According to DFT (r2SCAN), YMn6As4 (P-6m2) has a density of states at the Fermi level of 0.39 per eV per atom.
According to hybrid DFT (HSE06), Sc2(SO4)3 (R-3c) has a high-frequency dielectric constant of 2.47, an optical index n of 1.57, an optical birefringence of 0.018, a reflectance R (hν < E_g) of 0.050 and an optical polarizability of 19.9 Å³ per formula unit.
At the r²SCAN+rVV10 level, amorphous Ge26Te74 (at.%) (remark: a learned potential made the glass) shows a volumetric mass density of 5.41 g/cm3.
According to PET-OMAD-S (machine-learned potential), Nb2TaMo3 (Cmm2) has a Hill-averaged shear modulus G_H of 59.23 GPa, a VRH-averaged elastic modulus E of 161.8 GPa, a Hill-averaged Poisson ratio of 0.366, a longitudinal sound speed in the polycrystalline material of 5.031 km s⁻¹, a transverse wave speed c_T in a polycrystalline solid of 2.315 km s⁻¹ and an elastic Debye temperature θ_D of 305.7 K.
At the r²SCAN with HSE06 band edges level, nitrogen on the oxygen site (NO) in In2TiO5 (Pnma) (Wyckoff position 4c at (0.44, 0.25, 0.68)) shows a number of unpaired spins in charge state +3 of 0.00, a number of unpaired spins in charge state 0 of 1 and a number of unpaired spins in charge state -1 of 0.00.
According to DFT (r2SCAN), LiSmSn (P63mc) has an elastic stiffness C11 of 114 GPa, an elastic stiffness C12 of 24.2 GPa, an elastic stiffness C13 of 30.1 GPa, an elastic stiffness C33 of 95.7 GPa and an elastic stiffness C44 of 49.9 GPa.
At the r²SCAN+rVV10 level, CaAuSb (R3m) shows a Ca 3d partial density of states at the Fermi level per eV per Ca atom of 0.17, an Au 5d partial density of states at the Fermi level per eV per Au atom of 0.032, a Sb 5s partial density of states at the Fermi level per eV per Sb atom of 0.007 and a Sb 5p partial density of states at the Fermi level per eV per Sb atom of 0.15.
At the r²SCAN+rVV10 level, the monolayer SnO/Nb (110) interface shows an unrelaxed interfacial cleavage energy of 1.57 J m⁻², a vertical separation d_z at the interface of 2.50 angstrom, a work function Φ of the contact of 4.70 eV and a VL shift on addition of the two-dimensional layer of -0.864 eV.
At the DFT (r2SCAN) level, Sc2HfAl9 (P4/mmm) shows an elastic stiffness C11 of 202 GPa, an elastic stiffness C12 of 48.1 GPa, an elastic stiffness C13 of 49.9 GPa, an elastic stiffness C33 of 202 GPa, an elastic stiffness C44 of 77.5 GPa and an elastic stiffness C66 of 76.3 GPa.
According to PBEsol+DMFT, delta′-NbN (P63/mmc) has a largest long-lived d-shell local moment in the paramagnetic state of 0.000 μB, a largest instantaneous d-shell moment m_inst of 1.566 μB and a quasiparticle mass renormalisation of 1.074.
At the r²SCAN+rVV10 level, P4/mmm TiAl(110) on Ia-3d Y3Al5O12(100) shows a shortest interatomic distance across the interface of 1.85 angstrom and an interface dipole of 1.46 eV.
At the r²SCAN+rVV10 level, Cmc21 BaZnF4(110) on Pnma GeSe(100) shows a work of separation of 0.263 J m⁻², a shortest interatomic distance across the interface of 2.54 angstrom and an interface dipole of 0.343 eV.